Computed values

With r2SCAN+rVV10, we obtain for W5Mo(131) (Cmmm) an electron work function of 4.88 eV.
With r2SCAN, we obtain for Mg2Ir5AlB2(210) (P4/mbm) (terminated by Ir2B2 over Ir) an electron work function of 5.16 eV.